{"formula": "MgZnGe", "sg": "Pnma, No. 62", "xc": "r2SCAN", "remark": "metallic, and in good metals electrons carry most of the heat", "B/G": 2.54, "longitudinal sound velocity v_L [km/s]": 4.63, "transverse speed of sound [km/s]": 2.36, "average elastic wave velocity v_m [km/s]": 2.64, "Debye temperature T_D [K]": 302, "κ_L,min [W/mK]": 0.77}
{"formula": "La2Ni2GeAs", "sg": "P-6m2, No. 187", "case": "Ce replacing La, 1 out of 8", "xc": "r2SCAN", "unit-cell parameter a [Å]": 4.153, "length of lattice vector c [Å]": 8.300, "mean dopant–neighbour distance over the 12 closest atoms [Å]": 3.135, "lattice volume change on a per-atom basis [%]": -1.184}
{"formula": "GaN", "case": "Li replacing Ga neighboring Ca replacing Ga", "xc": "HSE06", "total spin moment for q = -2 [Bohr magnetons]": 1, "total spin moment for q = -3 [Bohr magnetons]": 0}
{"formula": "KNaCoBr4", "sg": "P21/m", "xc": "r2SCAN+U+rVV10", "energy above the convex hull [meV/atom]": 28, "crystallographic density D_x [g/cm^3]": 3.50}
{"formula": "Ca2LaRuO6", "sg": "P-1, No. 2", "xc": "PBEsol", "remark": "not the ground state", "min. optical phonon freq. at Γ (imag. as negative) [cm⁻¹]": 77.10}
{"formula": "ErPdAsP(100) slab", "sg": "P4/nmm, No. 129", "case": "slab thickness = 3.9 Å", "xc": "EV93", "remark": "doubtful", "density of states within about 0.2 eV of the Fermi energy [states/eV per atom]": 1.721}
{"formula": "BaLa5S6", "sg": "C2/m", "xc": "r2SCAN+rVV10", "formation enthalpy [eV per atom]": -2.4}
{"formula": "NiMn2O6", "sg": "P-31m, No. 162", "xc": "r2SCAN", "nickel site moment [Bohr magnetons]": -1.76, "manganese site moment [Bohr magnetons]": 2.28, "oxygen site moment [Bohr magnetons]": -0.23}
{"formula": "In2SnSi3O11", "sg": "P1, No. 1", "xc": "HSE06+D3(BJ)", "computed minimum vertical band gap [eV]": 4.045}
{"formula": "La5Sn3Br", "sg": "P63/mcm", "xc": "r2SCAN", "optical dielectric constant (real part, 633 nm)": 6.9, "imaginary part of the dielectric constant at a wavelength of 633 nm": 14}
{"formula": "elpasolite K2NaCrF6", "xc": "r2SCAN+U", "spin splitting between the valence band edges [eV]": 2.28, "E_CBM(opposite spin) − E_CBM [eV]": 0.85}
{"formula": "Co6OF11", "sg": "P1, No. 1", "xc": "r2SCAN+U", "average QTAIM atomic volume of Co [Å³]": 9.0, "average QTAIM atomic volume of O [Å³]": 13.2, "average QTAIM atomic volume of F [Å³]": 12.7}
{"formula": "TlMnSn2Cl8", "sg": "P-1, No. 2", "xc": "r2SCAN+U+rVV10", "energy above the convex hull [meV/atom]": 122, "crystallographic density D_x [g/cm^3]": 4.04, "ΔE_f with SOC [eV per atom]": -1.157}
{"formula": "TlUO3", "sg": "Pm-3m, No. 221", "xc": "r2SCAN", "volume per atom [Å³/atom]": 16}
{"formula": "C15H12N4O4S", "sg": "P-1, No. 2", "xc": "r2SCAN+rVV10", "C–C nearest-neighbor distance [Å]": 1.37, "minimum C–S interatomic distance [Å]": 1.73}
{"formula": "BeGeN2", "sg": "Pna2_1, No. 33", "xc": "r2SCAN+rVV10", "crystallographic density D_x [g/cm^3]": 4.98, "ΔE vs. competing phases [meV/atom]": -172, "crystal binding energy relative to isolated atoms [eV per atom]": 5.21}